{"compound": "Ni5Th", "space_group": "P6/mmm, No. 191", "method": "r²SCAN", "spin polarisation of the current [%]": 9, "lowest plasma frequency of any direction [eV]": 3.44, "highest plasma frequency of any direction [eV]": 4.15, "resistivity times mean free path [10⁻¹⁶ Ω m²]": 12.2, "resistivity times mean free path, along the best axis [10⁻¹⁶ Ω m²]": 9.5, "resistivity times mean free path, along the worst axis [10⁻¹⁶ Ω m²]": 14.1}